formula & space group & case & functional & remark & result \\
\hline
HfNiRhAl & #216 & - & r2SCAN & metallic, and in good metals electrons carry most of the heat & Pugh's ductility index (B/G) 3.09; longitudinal wave velocity 5.08 km s⁻¹; transverse sound velocity 2.41 km s⁻¹; average acoustic velocity 2.72 km s⁻¹; Debye temperature 330 K; κ$_{L}$,min 0.92 W/(m·K) \\
LiTa$_{3}$O$_{8}$ & #14 & V$_\text{Li}^{0}$ center, Li-rich & r2SCAN & - & formation energy without structural relaxation 6.40 eV; total magnetic moment change ΔM 1 Bohr magnetons \\
BaBeNpS$_{4}$ & #11 & - & r2SCAN & - & mean net atomic charge of Ba from Bader analysis 1.53 e; mean net atomic charge of Be from Bader analysis 1.67 e; mean net atomic charge of Np from Bader analysis 2.08 e; mean net atomic charge of S from Bader analysis -1.32 e \\
Ti$_{4}$Pd$_{2}$Zn & #166 & - & r2SCAN & - & ΔE$_{f}$ -0.4 eV/atom \\